Calculated properties

Within r2SCAN+rVV10, cubic TaN (100) on a tetragonal Ba$_{2}$ZrO$_{4}$ (001) substrate (remark: this method failed a lab check: work of separation) is found to have a work of separation W$_{sep}$ of 0.731 J m⁻². monoclinic Al$_{2}$O$_{3}$ (100) on a monoclinic La$_{2}$Si$_{2}$O$_{7}$ (001) substrate was studied in r2SCAN+rVV10, where its work of separation W$_{sep}$ equals 1.09 J m⁻², its d$_{min}$ (film–substrate) equals 1.84 Å and its interface dipole potential step ΔV equals 0.81 eV.